## trigonal Ca2Ga2SeS4 in P-3m1, temperature: 300, mass of: Se, mass: 32.1
Boltzmann equation in r²SCAN+rVV10, with Se's mass set to 32.1 results
κl,avg (300 K, BTE, r2SCAN, mass of one element modified): 8.01 W/(m·K)
lattice thermal conductivity along the most conductive direction at 300 K (BTE, r2SCAN, atomic mass of one element changed): 11.13 W/(m·K)
lattice thermal conductivity along the least conductive direction at 300 K (BTE, r2SCAN, one element's atomic mass modified): 1.76 W/(m·K)
κL,max/κL,min at 300 K (r²SCAN, BTE, mass of one element modified): 6.32
κ_lat (avg., isotopically pure, 300 K, r2SCAN-BTE, mass of one element modified): 8.15 W/(m·K)
average frequency-normalised phonon broadening at 300 K from Boltzmann transport in r2SCAN with a modified mass for one element: 1.18 %

## KInTe2 in I4/mcm, temperature: 300, mass of: K, mass: 85.5
Boltzmann equation in r²SCAN+rVV10, with K's mass set to 85.5 results
κl,avg (300 K, BTE, r2SCAN, mass of one element modified): 1.35 W/(m·K)
lattice thermal conductivity along the most conductive direction at 300 K (BTE, r2SCAN, atomic mass of one element changed): 2.23 W/(m·K)
lattice thermal conductivity along the least conductive direction at 300 K (BTE, r2SCAN, one element's atomic mass modified): 0.91 W/(m·K)
κL,max/κL,min at 300 K (r²SCAN, BTE, mass of one element modified): 2.45
κ_lat (avg., isotopically pure, 300 K, r2SCAN-BTE, mass of one element modified): 1.36 W/(m·K)
average frequency-normalised phonon broadening at 300 K from Boltzmann transport in r2SCAN with a modified mass for one element: 2.15 %

## chalcopyrite cadmium tin diphosphide in I-42d, temperature: 300, mass of: Cd, mass: 65.4
Boltzmann equation in r²SCAN+rVV10, with Cd's mass set to 65.4 results
κl,avg (300 K, BTE, r2SCAN, mass of one element modified): 23.59 W/(m·K)
lattice thermal conductivity along the most conductive direction at 300 K (BTE, r2SCAN, atomic mass of one element changed): 24.71 W/(m·K)
lattice thermal conductivity along the least conductive direction at 300 K (BTE, r2SCAN, one element's atomic mass modified): 23.03 W/(m·K)
κL,max/κL,min at 300 K (r²SCAN, BTE, mass of one element modified): 1.07
κ_lat (avg., isotopically pure, 300 K, r2SCAN-BTE, mass of one element modified): 24.94 W/(m·K)
average frequency-normalised phonon broadening at 300 K from Boltzmann transport in r2SCAN with a modified mass for one element: 0.46 %

## monoclinic Zn2Ge2AsP3 in C2, temperature: 300, mass of: Ge, mass: 28.1
Boltzmann equation in r²SCAN, with Ge's mass set to 28.1 results
κl,avg (300 K, BTE, r2SCAN, mass of one element modified): 22.17 W/(m·K)
lattice thermal conductivity along the most conductive direction at 300 K (BTE, r2SCAN, atomic mass of one element changed): 24.68 W/(m·K)
lattice thermal conductivity along the least conductive direction at 300 K (BTE, r2SCAN, one element's atomic mass modified): 19.50 W/(m·K)
κL,max/κL,min at 300 K (r²SCAN, BTE, mass of one element modified): 1.27
κ_lat (avg., isotopically pure, 300 K, r2SCAN-BTE, mass of one element modified): 22.94 W/(m·K)
average frequency-normalised phonon broadening at 300 K from Boltzmann transport in r2SCAN with a modified mass for one element: 0.76 %

## Ca6ZrO8 in Fm-3m, temperature: 300, grain: 20, mass of: O, mass: 79.0
Boltzmann equation in r²SCAN, with O's mass set to 79 results
κl,avg (300 K, BTE, r2SCAN, mass of one element modified): 5.04 W/(m·K)
lattice thermal conductivity along the most conductive direction at 300 K (BTE, r2SCAN, atomic mass of one element changed): 5.04 W/(m·K)
lattice thermal conductivity along the least conductive direction at 300 K (BTE, r2SCAN, one element's atomic mass modified): 5.04 W/(m·K)
κL,max/κL,min at 300 K (r²SCAN, BTE, mass of one element modified): 1.00
κ_lat (avg., isotopically pure, 300 K, r2SCAN-BTE, mass of one element modified): 5.07 W/(m·K)
average frequency-normalised phonon broadening at 300 K from Boltzmann transport in r2SCAN with a modified mass for one element: 1.61 %

## rhombohedral Ru3IrHgSb9Te3 in R3, temperature: 300, mass of: Hg, mass: 300.0
Boltzmann equation in r²SCAN, with Hg's mass set to 300 results
κl,avg (300 K, BTE, r2SCAN, mass of one element modified): 4.84 W/(m·K)
lattice thermal conductivity along the most conductive direction at 300 K (BTE, r2SCAN, atomic mass of one element changed): 5.07 W/(m·K)
lattice thermal conductivity along the least conductive direction at 300 K (BTE, r2SCAN, one element's atomic mass modified): 4.73 W/(m·K)
κL,max/κL,min at 300 K (r²SCAN, BTE, mass of one element modified): 1.07
κ_lat (avg., isotopically pure, 300 K, r2SCAN-BTE, mass of one element modified): 4.96 W/(m·K)
average frequency-normalised phonon broadening at 300 K from Boltzmann transport in r2SCAN with a modified mass for one element: 0.44 %

## orthorhombic Cu3VTe2Se2 in Cmm2, temperature: 300, mass of: V, mass: 180.9
Boltzmann equation in r²SCAN+rVV10, with V's mass set to 180.9 results
κl,avg (300 K, BTE, r2SCAN, mass of one element modified): 5.85 W/(m·K)
lattice thermal conductivity along the most conductive direction at 300 K (BTE, r2SCAN, atomic mass of one element changed): 6.24 W/(m·K)
lattice thermal conductivity along the least conductive direction at 300 K (BTE, r2SCAN, one element's atomic mass modified): 5.50 W/(m·K)
κL,max/κL,min at 300 K (r²SCAN, BTE, mass of one element modified): 1.13
κ_lat (avg., isotopically pure, 300 K, r2SCAN-BTE, mass of one element modified): 5.92 W/(m·K)
average frequency-normalised phonon broadening at 300 K from Boltzmann transport in r2SCAN with a modified mass for one element: 1.14 %

## rhombohedral ordered Mg0.8Zn0.2Se in R3m, temperature: 300, grain: 20, mass of: Zn, mass: 112.4
Boltzmann equation in r²SCAN+rVV10, with Zn's mass set to 112.4 results
κl,avg (300 K, BTE, r2SCAN, mass of one element modified): 10.04 W/(m·K)
lattice thermal conductivity along the most conductive direction at 300 K (BTE, r2SCAN, atomic mass of one element changed): 11.90 W/(m·K)
lattice thermal conductivity along the least conductive direction at 300 K (BTE, r2SCAN, one element's atomic mass modified): 6.31 W/(m·K)
κL,max/κL,min at 300 K (r²SCAN, BTE, mass of one element modified): 1.89
κ_lat (avg., isotopically pure, 300 K, r2SCAN-BTE, mass of one element modified): 10.71 W/(m·K)
average frequency-normalised phonon broadening at 300 K from Boltzmann transport in r2SCAN with a modified mass for one element: 0.84 %